DFT results

Crystal; Space group; Functional; Result
MoRh; P4/mmm, no. 123; HSE12s; unit-cell volume (2 atoms) 28.23 Å³
scandia; R-3c, no. 167; r²SCAN; volume of the conventional unit cell (hexagonal axes, 30 atoms) 350.1 Å³
half-Heusler NiSbSc; -; r²SCAN; cell volume V (12 atoms) 224.4 Å³
AgAl2Ti; P-6m2, no. 187; AM05; conventional cell volume (Z = 1) 64.13 Å³
CuP5Sn3Zn; C2, no. 5; r2SCAN+rVV10; cell volume V (Z = 4) 895.2 Å³
C2GeSi4Sn; Pm, no. 6; PET-MAD-S 1.6 (machine-learned potential); "unit cell volume 129.5 Å³; number of formula units Z 1; volume per atom 16.19 Å³"
tricopper arsenide; I-43d, no. 220; LDA; cell volume V (Z = 16) 835.0 Å³
Bi2CsMg2Na; P4mm, no. 99; r2SCAN+rVV10; cell volume (6 atoms) 213.1 Å³